| Formula | Space group | System | Theory | Remark | Result |
|---|---|---|---|---|---|
| rhombohedral B4C | - | - | r²SCAN+SOC | - | intrinsic σ/τ along the a axis at 900 K 0.00040 ×10¹⁸ per Ω m s; intrinsic c-axis conductivity per unit relaxation time (σ_c/τ) at T = 900 K 0.00070 ×10¹⁸ per Ω m s |
| CoCaBN | P4/nmm, no. 129 | - | r²SCAN | - | V_zz at the N nucleus -1.96 ×10²¹ V/m²; EFG asymmetry parameter η at the N site 0.00; N quadrupolar coupling constant C_Q (absolute value) 0.969 MHz; highest ν_NQR(N) 0.727 MHz |
| CuCaSb | P6_3/mmc, no. 194 | hydrogen interstitial (H_i) | r²SCAN | - | H binding energy (one added atom) -0.27 eV; volume occupied by a single inserted H atom 8.3 Å³; total magnetic moment of the cell with one extra H atom relative to the pristine cell 0.00 μ_B |
| Ti13Si3 | Pmm2 | - | r²SCAN | - | ħω_p 1.41 eV; root-mean-square Fermi velocity 1.36 ×10⁵ m/s; ρ_0 × λ 37.8 ×10⁻¹⁶ Ω m²; minimum plasma frequency 1.27 eV; plasma frequency along the direction where it is highest 1.50 eV; resistivity–mean free path product along the best axis 33.2 ×10⁻¹⁶ Ω m² |
| Zn2Hg2S3Te | P4mm, no. 99 | - | HSE | - | theoretical energy gap 0.00 eV |
| Al2O3 | - | silicon interstitial migration, corundum, 4+ charge state | HSE | r2SCAN's barrier changed by +0.51 eV from the smaller supercell to the larger, so it may not be converged in the cell's size; r2SCAN's value in the smaller cell, where this and the later corrections are taken, differs from the larger cell's by 0.51 eV; this method missed its lab check | activation energy for 3D migration 3.21 eV |
| In2Te | Cmcm, no. 63 | (100)-plane biaxial strain: +2%, cell clamped out of plane | r²SCAN | - | theoretical energy gap 0.00 eV |
| Pd4As3Se5 | R3, no. 146 | - | r²SCAN | - | selenium 4p occupation number per atom 4.3; mean energy of the filled selenium 4p states measured from the Fermi level -4.22 eV |
| ThAu2Tl2Te4 | C2/m, no. 12 | - | r²SCAN+rVV10 | - | density of states effective mass for electrons 1.2 m_e; CB effective density of states at room temperature 3.1e+19 per cm³; splitting between the lowest and second-lowest conduction bands 0.46 eV; effective hole mass 1.3 m_e; density of states effective mass of holes 1.6 m_e; N_v at room temperature 4.9e+19 per cm³ |
| InCr2NbB4 | Pmmm, no. 47 | - | r²SCAN+rVV10 | - | enthalpy of formation -0.33 eV atom⁻¹ |
| NpCu2CeO2S2 | P4mm, no. 99 | - | r²SCAN | - | shortest Ce–O distance 2.33 Å; shortest Np–O distance 2.33 Å; shortest Cu–S distance 2.40 Å |
| InAg2La5 | I4/mcm, no. 140 | neutral missing lanthanum atom (v_La) (14-fold site), 32 atoms per supercell | r²SCAN | - | mean density of states in a window of roughly ±0.4 eV centred on E_F 1.217 states/eV per atom |
| Mo2TaN3 | P-6m2, no. 187 | - | r²SCAN | - | cell volume per atom 10.3 Å3/atom |
| InCa2N | Cmcm, no. 63 | electron transport | HSE06+SOC | - | Seebeck coefficient α for a doping density of 1e+18/cm³ at room temperature 16 μV/K; Seebeck coefficient α for a doping density of 1e+19/cm³ at room temperature 16 μV/K; Seebeck coefficient α for a doping density of 1e+20/cm³ at room temperature 16 μV/K |
| GaInCu14 | P4/mmm, no. 123 | - | r²SCAN | - | mean Bader effective charge Q_B of Cu -0.05 e; mean Bader effective charge Q_B of In 0.39 e; mean Bader effective charge Q_B of Ga 0.24 e |
| amorphous HfO2 with a largely disordered LuRu metal gate | - | - | r²SCAN with HSE06 band edges | a learned potential made the glass; doubtful | hole Schottky barrier 4.421 eV |
| krieselite (Al2GeO4F2) | - | missing fluorine atom (v_F) | r²SCAN with HSE06 band edges | further charges may be stable | number of unpaired electrons per defect of charge +1 0.00; number of unpaired electrons per defect of charge 0 1; number of unpaired electrons per defect of charge -1 0.00 |
| AgCo3Ca2 | R-3m, no. 166 | - | r²SCAN | - | cell volume per atom 17.4 Å3/atom |
| BaAgGa2 | R-3m | - | r²SCAN | - | reflectance at 450 nm 40 %; reflectance at 550 nm 43 %; reflectance at 633 nm 48 %; reflectance at 650 nm 48 % |
| Ca2NpTcN5 | Cmc21 | - | r²SCAN | - | electron mass parallel to the a-axis 1.2 m_e; electron effective mass along b 1.4 m_e; electron effective mass along the c axis 30 m_e |
| Ni2RuW | I4/mmm, no. 139 | - | GGA-PBEsol | - | mean density of states in a window of roughly ±0.2 eV centred on E_F 1.087 states/eV per atom; Fermi-surface average of v_F 2.461 10⁵ m/s; shear modulus (VRH average) 124.5 GPa; Hill-averaged Young's modulus 326.9 GPa; elastic stiffness coefficient c11 407.8 GPa; elastic stiffness coefficient c12 273.1 GPa |
| MnCrLaC2 | I-4m2, no. 119 | - | r²SCAN | - | bare Drude plasma energy 2.94 eV; minimum unscreened ħω_p over polarizations 1.64 eV; ħω of the lowest plasmon 12.19 eV; Q_LSP (−ε′/ε″) at 633 nm 0.04; fraction of incident sunlight absorbed by an opaque specimen 47 %; visible transmittance T_vis at a film thickness of 10 nm 30 % |
| Zr2Pd2Ag2InAl | P-4m2 | - | r²SCAN | - | wavelength of the dip in reflectivity 440 nm; minimum reflectance of the dip 37 % |
| Pb2Mg3Ba | C2/m, no. 12 | - | r²SCAN | - | ε_1 at 633 nm 4.2; imaginary part of the dielectric constant at a wavelength of 633 nm 27 |
| P-43m Cu3TaS4(110) on I-42d CuGaSe2(110) | - | - | r²SCAN+rVV10 with HSE06 band edges | - | valence band step from CuGaSe2 to Cu3TaS4 -0.275 eV; conduction band step from CuGaSe2 to Cu3TaS4 1.21 eV |
| C17H15N3O4S | P-1, no. 2 | chlorine-on-oxygen substitution (Cl_O), lattice site 2i, frac. coords [0.48, 0.56, 0.74] | r²SCAN+rVV10 with HSE06 band edges | - | zero-phonon line (ZPL) for electron capture at q = +1 2.42 eV; relaxation energy for electron capture in charge state +1 0.27 eV; mean phonon energy ħω for electron capture at q = +1 113 meV; photoluminescence peak energy for radiative recombination of a conduction-band electron with the defect in charge state +1 2.15 eV; luminescence band width at room temperature for capture of an electron by the defect with charge +1 0.42 eV |
| ErTb2K3O6 | C2/m, no. 12 | - | r²SCAN | 4f levels left out | distance to the convex hull 1 meV per atom; density ρ 6.04 g cm⁻³ |
| ZnCaSrBa | P4mm, no. 99 | - | r²SCAN | - | V_zz at the Ba nucleus -11.0 ×10²¹ V/m²; EFG asymmetry parameter η at the Ba site 0.00; Ba quadrupolar coupling constant C_Q (absolute value) 63.0 MHz; highest ν_NQR(Ba) 31.5 MHz |
| K2Mo2O7 | P-1 | (001) surface, ending in O over K, from the bulk band edges | HSE | - | surface ionization potential 7.45 eV |
| Sc4CSeS2 | Imma, no. 74 | Imma configuration, 62% heteroatomic pairs | GGA-PBEsol | - | speed of sound (shear waves, polycrystal) 4.228 km s⁻¹; Debye characteristic temperature from elastic data 545.6 K |
| YCr4Ga8 | I4/mmm | - | r²SCAN | - | density ρ 6.74 g cm⁻³; energy relative to the most stable decomposition products 21 meV per atom; cohesive energy (E_coh) 3.39 eV atom⁻¹; total density of states (TDOS) at E_F 0.37 per eV per atom |
| Au6CuMg | P4/mmm, no. 123 | - | r²SCAN | - | electronic density of states N(E_F) with SO coupling 0.31 per eV per atom |